Calculations on the (010) facet of monoclinic TlAlI4 (P21/c) (terminated by I (out of AlI2), with I, AlI (out of AlI2) and I beneath) with r²SCAN+rVV10 yield a displacement of surface iodine atoms away from the middle of the slab of -0.07 angstrom.
With HSE06 hybrid DFT, we obtain for rhombohedral Zr3WSe8 (R-3m) a density of states N(E) averaged over approximately E_F ± 0.4 eV of 0.354 states/eV per atom.
With r2SCAN meta-GGA, we obtain for Ba2Pd2Ge (Fdd2) an electron occupation of the 4p subshell per germanium atom of 3.6 and a germanium 4p band centre (filled states only, Fermi level at zero) of -2.40 eV.
Calculations on monoclinic Tl3AtCl2 (C2/c) with r²SCAN+rVV10 yield an occupied Cl 3p band center relative to the valence band maximum of -2.77 eV.
With DFT (PBEsol), we obtain for orthorhombic MoWB (Cmcm) (cell parameters taken from NbWB) (remark: doubtful) an unscreened plasma energy averaged over polarisation directions of 5.280 eV.
With r²SCAN+rVV10, we obtain for YB6(110) deposited on La2O2S(01-11) a shortest interatomic distance across the interface of 1.44 angstrom and an interface dipole of 2.64 eV.
Calculations on tetragonal Sc3RuAu2 (P4/mmm) with r2SCAN meta-GGA yield a colour parameter L* of 73, a CIE a* of 0.00, a b* of 9 and a C*_ab of 9.
With r2SCAN meta-GGA, we obtain for hexagonal PuCl3 (P63/m) an effective mass of electrons of 17.00 mₑ.
Calculations on monoclinic MnAlTe4 (P2/m) with r²SCAN+rVV10 yield an unsigned quadrupole coupling constant (QCC) of Al of 0.615 MHz and a highest pure quadrupole resonance frequency of aluminum of 0.183 MHz.
With HSE06 hybrid DFT, we obtain for orthorhombic PbSbO2At (Cmcm) a calculated VBM–CBM gap of 2.1 eV.
Calculations on Ge2SbSe3 (P21/m) (at 300 K) with r²SCAN+rVV10 yield a median speed of heat-carrying phonons along the highest-κ direction of 1.5 km s⁻¹ and a median lifetime of the phonons responsible for heat conduction along the easiest heat-flow direction of 6.4 ps.
Calculations on 6H-BaFeO3 (P63/mmc) with r²SCAN+U yield a N(E_F) of 0.21 per eV per atom.